Calculated properties

Q: What does r2SCAN+U+rVV10 give for Ti3AtCl7 (space group Cm, no. 8)?
A: The Ti 3d electron count per atom (filled states) is 2.5, the titanium 3d band centre (filled states only, valence band top at zero) is -2.53 eV, the At 6p electron count per atom (filled states) is 5.1, the astatine 6p band centre (filled states only, valence band top at zero) is -2.76 eV, the Cl 3p electron count per atom (filled states) is 5.5 and the chlorine 3p band centre (filled states only, valence band top at zero) is -4.07 eV.

Task: estimate the PBEsol result for Mo4Ti3Ta (space group Pmmm, no. 47).
Answer: bulk elastic modulus 198 GPa

Task: estimate the r²SCAN result for Fe2Nd2O3Se2 (space group I4/mmm, no. 139) (for T = 300 K).
Answer: phonon frequency below which 50% of the heat is carried for a grain size of 100 nm 93 cm^-1 and phonon frequency below which 90% of the heat is carried for a grain size of 100 nm 400 cm^-1

Q: What does r2SCAN+rVV10 give for the (001) face of HfLi2Se3 (space group C2/m, no. 12)?
A: The surface energy σ is 0.50 J m-2.